First-principles data

DFT (PBEsol) gives In4GaN2Sb3 (space group R3m, no. 160) a volume of 25 Å³/atom. hybrid DFT (HSE06) predicts that Sr3ZnCoO6 (space group P-1, no. 2) has a calculated least direct gap of 2.88 eV. DFT (r2SCAN) gives KAl3(SO4)2(OH)6 (space group R-3m, no. 166) a rms displacement along one axis at 298 K (K) of 0.104 Å, a rms displacement along one axis at 298 K (Al) of 0.070 Å, a rms displacement along one axis at 298 K (H) of 0.146 Å, a rms displacement along one axis at 298 K (S) of 0.069 Å and a rms displacement along one axis at 298 K (O) of 0.087 Å. DD-RSH-CAM predicts that InGa2AlO6 (space group R-3, no. 148) (biaxially strained by +1.5% in the (0001) plane) has a calculated band gap of 5.6 eV. DFT (r2SCAN) gives HfTiNi4Al2 (space group P4/mmm) a nearest neighbours (Ni–Al) of 2.53 Å, a nearest neighbours (Ti–Ni) of 2.53 Å and a nearest neighbours (Hf–Ni) of 2.63 Å. r²SCAN+rVV10 predicts that C17H18O4S (space group P21, no. 4) has a calculated least direct gap of 3.75 eV. DFT (r2SCAN) gives RbNa2VO4 (space group I-42m, no. 121) a field gradient Vzz (Rb) of -1.34 ×10²¹ V/m², a field gradient's asymmetry (Rb) of 0.00, a quadrupole coupling size (Rb) of 4.32 MHz, a highest NQR line (Rb) of 2.16 MHz, a field gradient Vzz (Na) of 1.87 ×10²¹ V/m² and a field gradient's asymmetry (Na) of 0.00. hybrid DFT (HSE06) gives BaSrPb (space group F-43m, no. 216) an electron effective mass of 0.13 m_e. DFT (r2SCAN) gives Ca3ZnON2 (space group P4/mmm) (at 300 K) a lattice thermal conductivity (a) of 9.2 W/(m K), a lattice thermal conductivity (b) of 9.2 W/(m K) and a lattice thermal conductivity (c) of 9.6 W/(m K). DFT (r2SCAN) predicts that YZrSi (space group P4/nmm, no. 129) has an absorption of a small sphere in water (400 to 700 nm) of 14 μm²/μm³ and an absorption of a small sphere in water (700 to 1350 nm) of 6.9 μm²/μm³. DFT (r2SCAN) predicts that Mn2Ni3Al (space group P-3m1, no. 164) has a calculated band gap of 0.0 eV. DFT (r2SCAN) predicts that Ag3RhBr2F6 (space group C2/m, no. 12) has a nearest neighbours (Rh–F) of 1.90 Å, a nearest neighbours (Ag–F) of 2.49 Å and a nearest neighbours (Ag–Br) of 2.56 Å. PBEsol with spin–orbit coupling gives WRu3 (space group P-6m2, no. 187) a plasma energy of 6.8 eV, a root mean square Fermi speed of 0.48 ×10⁶ m/s, a coupling weighted logarithmic mean phonon energy of 19 meV, a coupling weighted root mean square phonon energy of 21 meV, a lambda times mean square phonon energy of 320 meV² and a phonon energy below which half of lambda lies of 20 meV. r²SCAN+U gives K3NiNp2O9 (space group P-3m1) a magnetic moment of 0.0 μB/atom. r²SCAN with spin–orbit coupling gives hole carriers in AgAsO3 (space group R-3, no. 148) (remark: The undoped crystal's own electrons and holes change the coefficient by 10 μV/K or more up to 10¹⁹ per cm³ at 900 K, and the second set's often at heavier doping and lower temperature too. Those values hang on the gap, and on giving electrons and holes the same relaxation time. r2SCAN usually makes a gap too narrow. HSE06 gives these bands a gap of 2.17 eV) a Seebeck coefficient at 600 K (doping 1e+18 per cm³) of 803 μV/K, a Seebeck coefficient at 600 K (doping 1e+19 per cm³) of 606 μV/K, a Seebeck coefficient at 600 K (doping 1e+20 per cm³) of 408 μV/K and a Seebeck coefficient at 600 K (doping 1e+21 per cm³) of 212 μV/K. DFT (r2SCAN) predicts that TaP (tantalum monophosphide) (space group Cmcm, no. 63) (biaxially strained by -2% in the (001) plane) has a density of states within about 0.2 eV of the Fermi level of 0.384 states/eV per atom, a mean Fermi velocity of 4.922 10⁵ m/s, an energy relative to the unstrained cell of 13.91 meV/atom and a mean in-plane stress, positive in tension of -7.696 GPa.